- triclinic C3H7NO (P-1): HSE06 calculated least direct gap 5.83 eV, calculated band gap with spin-orbit coupling 5.72 eV